Simulation summary

r2SCAN gives Cd4GeTe5 (space group R-3m, no. 166) (on the lattice of Cd4SnTe5) an average nearest-neighbour interatomic distance of 3.038 angstrom and an average distance from the Ge site to its 6 nearest neighbors of 3.026 angstrom.

r2SCAN gives Al2Ga5P3Sb4 (space group R3m, no. 160) (+3% biaxial strain in the (0001) plane, other dimensions held) an average nearest-neighbour interatomic distance of 2.517 angstrom, a min. Sb–1NN distance of 2.635 angstrom and a longest Sb–X distance (X = first-shell neighbor) of 2.681 angstrom.

r2SCAN predicts that Cu3Ta13 (space group Amm2, no. 38) (on the lattice of Cu3Mo13) has an average nearest-neighbour interatomic distance of 2.636 angstrom and a Ta-site bond distance averaged over the first neighbor shell of 2.821 angstrom.

r2SCAN predicts that a (001)-oriented surface of Ir2MgO6 (space group P4_2/mnm, no. 136) (18.5 Å film) has an average nearest-neighbour interatomic distance of 1.906 angstrom, a z_max − z_min of the slab's atomic positions of 18.25 angstrom and a minimum atomic pair distance r_min of 1.760 angstrom.

r2SCAN+rVV10 predicts that a 2D sheet of SeSn2Te2 (space group R-3m, no. 166) (1 layer) has an average nearest-neighbour interatomic distance of 2.932 angstrom, a thickness excluding van der Waals radii of 6.799 angstrom and an a of 4.164 angstrom.

PBEsol predicts that a (110) thin film of Al4Co5Fe (about 8 Å thick, with Ga for the outermost Al) has an average nearest-neighbour interatomic distance of 2.398 angstrom, a thickness excluding van der Waals radii of 6.348 angstrom and a nearest-neighbour distance from a substitution site to the rest of the slab of 2.449 angstrom.

r2SCAN predicts that B20 AlPt (space group P2_13, no. 198) (+1.6% biaxial strain in the (111) plane, other dimensions held) has an average nearest-neighbour interatomic distance of 2.623 angstrom, a min. Al–1NN distance of 2.618 angstrom and a longest Al–X distance (X = first-shell neighbor) of 2.666 angstrom.

r2SCAN gives BiO6SbSc2 (space group R3, no. 146) (remark: doubtful) an average nearest-neighbour interatomic distance of 2.044 angstrom and a c of 14.76 angstrom.

HSE06 predicts that YAlO2S (space group P4mm) (on the lattice of BiAlO2S) has an average nearest-neighbour interatomic distance of 2.075 angstrom and an average distance from the Y site to its 4 nearest neighbors of 2.278 angstrom.

r2SCAN predicts that a (010)-oriented surface of Ge2N4Si (space group P2_1/m, no. 11) (7.6 Å film) has an average nearest-neighbour interatomic distance of 1.736 angstrom, a z_max − z_min of the slab's atomic positions of 6.638 angstrom and a minimum atomic pair distance r_min of 1.612 angstrom.

r2SCAN gives Al5Cu2 (space group R-3m, no. 166) (+1.6% biaxial strain in the (0001) plane, other dimensions held) an average nearest-neighbour interatomic distance of 2.660 angstrom, a min. Cu–1NN distance of 2.592 angstrom and a longest Cu–X distance (X = first-shell neighbor) of 2.822 angstrom.

r2SCAN gives a (10-10)-oriented surface of CuGe2Pt3Sc3 (space group P-62m, no. 189) (22.7 Å film) an average nearest-neighbour interatomic distance of 2.572 angstrom, a z_max − z_min of the slab's atomic positions of 21.56 angstrom and a minimum atomic pair distance r_min of 2.505 angstrom.

PBEsol predicts that ordered Cd0.5Hg0.5SiP2 (space group I-4, no. 82) (on the lattice of MgHgSi2P4) has an average nearest-neighbour interatomic distance of 2.321 angstrom and an average distance from the Cd site to its 4 nearest neighbors of 2.530 angstrom.

r2SCAN gives AlLa2Pd4Pt2 (space group C2/m, no. 12) (+3.6% uniaxial strain along [001], other dimensions held) an average nearest-neighbour interatomic distance of 2.654 angstrom, a min. Pt–1NN distance of 2.525 angstrom and a longest Pt–X distance (X = first-shell neighbor) of 2.525 angstrom.

r2SCAN predicts that BSi2P (space group I-42d) (on the lattice of BSi2As) has an average nearest-neighbour interatomic distance of 2.132 angstrom and an average distance from the P site to its 4 nearest neighbors of 2.341 angstrom.

PBEsol gives the (100) surface of Mn8Co (space group I4/mmm) (11.0 Å film) (remark: doubtful) an average nearest-neighbour interatomic distance of 2.393 angstrom, a z_max − z_min of the slab's atomic positions of 9.909 angstrom and a minimum atomic pair distance r_min of 2.361 angstrom.